Computed values

YGe(010)/aluminum(110) interface by r2SCAN+rVV10 -> W_sep 2.02 J m⁻², shortest interfacial contact distance 2.58 Å, contact potential difference (CPD) -1.63 eV
Fm-3m CaF2(111) on R-3m RbTmS2(0001) by r2SCAN+rVV10 -> W_sep 0.205 J m⁻², shortest interfacial contact distance 3.09 Å, potential step due to the interface dipole 0.439 eV
rubidium chloride (100)/lithium hydride (100) interface by r2SCAN+rVV10 -> W_sep 0.229 J m⁻², shortest interfacial contact distance 2.58 Å, potential step due to the interface dipole -0.309 eV
beryllium oxide (11-20)/hafnium disulfide (0001) interface by r2SCAN+rVV10 -> W_sep 0.314 J m⁻², shortest interfacial contact distance 2.92 Å, potential step due to the interface dipole 0.134 eV
chromium antimonide (0001)/antimony telluride (0001) interface by r2SCAN+rVV10 (remark: this method failed a lab check: work of separation) -> W_sep 1.45 J m⁻²
Fm-3m MgO(100) on Pm-3m Ca3BiN(100) by r2SCAN+rVV10 -> W_sep 0.754 J m⁻², shortest interfacial contact distance 2.10 Å, potential step due to the interface dipole -0.278 eV
P-3m1 PdTe2(0001) on P63/mmc BaAgSb(0001) by r2SCAN+rVV10 (remark: this method failed a lab check: work of separation) -> W_sep 0.695 J m⁻²
copper(111)/thorium monoselenide (100) interface by r2SCAN+rVV10 -> W_sep 1.85 J m⁻², shortest interfacial contact distance 2.69 Å, contact potential difference (CPD) 2.28 eV